{"formula": "Bi3CeRb3S8", "sg": "R-3m", "xc": "r²SCAN+rVV10", "in-plane (ab) hole effective mass [m_e]": 1.0, "hole mass parallel to the c-axis [m_e]": 4.3}
{"formula": "VCaBr4", "sg": "C2/m", "xc": "HSE06 hybrid DFT", "theoretical energy band gap [eV]": 4.09}
{"formula": "Hf3MgAs4", "sg": "Pm-3m", "xc": "MACE-MPA-0 (machine-learned potential)", "lowest optical-branch frequency at the BZ center (negative for an imaginary mode) [cm-1]": 31.57}
{"formula": "WC-type molybdenum phosphide", "case": "shear strain of +1.2% between the [11-20] and [0001] directions", "xc": "optB88-vdW", "DOS within ~0.2 eV of EF [states/eV per atom]": 0.414, "Fermi-surface average of vF [10⁵ m/s]": 5.896, "energy relative to the unstrained structure [meV/atom]": 1.021, "shear stress [GPa]": 1.853}